Calculated properties

| Compound | Space group | System | Method | Calculated band gap [eV] |
|---|---|---|---|---|
| SrCaAlVO6 | F-43m | - | G0W0 with spin-orbit coupling | 2.7 |
| magnesium aluminum manganese sulfide (Mg2Al2MnS6) | C2/m | - | RS-DDH | 2.4 |
| SrYCuSe3 | P21/m | - | r2SCAN+rVV10 | 0.8 |
| sodium lithium beryllium arsenide (NaLiBe2As2) | P-3m1 | using the NaLiBe2P2 cell parameters | HSE06 | 1.8 |
| Li2GaBO4 | I-4 | - | PBEsol0 | 7.2 |
| Na2Ag2NiCl6 | C2/m | - | HSE06 | 3.6 |
| cobalt molybdenum silicide (Co2MoSi) | P4/mmm | - | r²SCAN | 0.0 |
| C12H30N2O7 | R3 | - | HSE06 | 6.6 |